Computed values

r2SCAN0 gives Lu₈Zr₅O₂₂ (space group Amm2) a total magnetic moment of 0.00 μB per formula unit.